With r2SCAN, we obtain for WAlSi (space group Fdd2) an EFG V_zz (Si) of -2.43 ×10²¹ V/m² and a Si-site field-gradient asymmetry parameter of 0.46.

With r2SCAN, we obtain for Sc2Ti4Ga3C3 (space group C2/c) an EFG V_zz (Sc) of 2.53 ×10²¹ V/m², a Sc-site field-gradient asymmetry parameter of 0.14, an unsigned quadrupole coupling constant (QCC) of Sc of 13.4 MHz and a highest-frequency Sc NQR line of 2.88 MHz.

Calculations on Hf4AlN2 (space group Cmcm) with r2SCAN yield an EFG V_zz (Al) of 1.35 ×10²¹ V/m², an Al-site field-gradient asymmetry parameter of 0.27, an unsigned quadrupole coupling constant (QCC) of Al of 4.78 MHz, a highest-frequency Al NQR line of 1.41 MHz, an EFG V_zz (N) of -1.30 ×10²¹ V/m² and a N-site field-gradient asymmetry parameter of 0.78.

Calculations on AuNi₄Er (space group F4̄3m, No. 216) with r2SCAN yield an EFG V_zz (Er) of 0.00 ×10²¹ V/m², an EFG V_zz (Ni) of 0.26 ×10²¹ V/m², a Ni-site field-gradient asymmetry parameter of 0.00, an unsigned quadrupole coupling constant (QCC) of Ni of 1.04 MHz, a highest-frequency Ni NQR line of 0.518 MHz and an EFG V_zz (Au) of 0.00 ×10²¹ V/m².

Calculations on PtRhNiW (space group I4̄m2, No. 119) with r2SCAN yield an EFG V_zz (Rh) of -0.49 ×10²¹ V/m² and a Rh-site field-gradient asymmetry parameter of 0.00.

Calculations on Na2NiMn2O6 (space group C2/m) with r2SCAN+U yield an EFG V_zz (Na) of -1.31 ×10²¹ V/m², a Na-site field-gradient asymmetry parameter of 0.30, an unsigned quadrupole coupling constant (QCC) of Na of 3.29 MHz, a highest-frequency Na NQR line of 1.67 MHz, an EFG V_zz (Ni) of -2.29 ×10²¹ V/m² and a Ni-site field-gradient asymmetry parameter of 0.30.

With r2SCAN+rVV10, we obtain for SnGeS2 (space group Pmn21) an EFG V_zz (Sn) of -14.0 ×10²¹ V/m², a Sn-site field-gradient asymmetry parameter of 0.36, an EFG V_zz (Ge) of -8.57 ×10²¹ V/m², a Ge-site field-gradient asymmetry parameter of 0.20, an unsigned quadrupole coupling constant (QCC) of Ge of 40.6 MHz and a highest-frequency Ge NQR line of 6.75 MHz.

With r2SCAN, we obtain for Sc4MgRh2Zn (space group R-3m) an EFG V_zz (Mg) of -0.37 ×10²¹ V/m², a Mg-site field-gradient asymmetry parameter of 0.00, an unsigned quadrupole coupling constant (QCC) of Mg of 1.79 MHz, a highest-frequency Mg NQR line of 0.536 MHz, an EFG V_zz (Rh) of -0.81 ×10²¹ V/m² and a Rh-site field-gradient asymmetry parameter of 0.00.

With r2SCAN, we obtain for Zn₂Au₆Ca (space group P6/mmm, No. 191) an EFG V_zz (Ca) of 1.59 ×10²¹ V/m², a Ca-site field-gradient asymmetry parameter of 0.00, an unsigned quadrupole coupling constant (QCC) of Ca of 1.57 MHz, a highest-frequency Ca NQR line of 0.337 MHz, an EFG V_zz (Zn) of -7.61 ×10²¹ V/m² and a Zn-site field-gradient asymmetry parameter of 0.00.

Calculations on Tl₃Li₂Br₅ (space group Immm, No. 71) with r2SCAN+rVV10 yield an EFG V_zz (Li) of -0.052 ×10²¹ V/m², a Li-site field-gradient asymmetry parameter of 0.18, an unsigned quadrupole coupling constant (QCC) of Li of 0.051 MHz and a highest-frequency Li NQR line of 0.025 MHz.

Calculations on PdCo₅S₈ (space group F4̄3m, No. 216) with r2SCAN yield an EFG V_zz (Pd) of 0.00 ×10²¹ V/m².

Calculations on AcMnGeO5 (space group C2/c) with r2SCAN+U yield an EFG V_zz (Ge) of 4.99 ×10²¹ V/m², a Ge-site field-gradient asymmetry parameter of 0.41, an unsigned quadrupole coupling constant (QCC) of Ge of 23.6 MHz and a highest-frequency Ge NQR line of 3.89 MHz.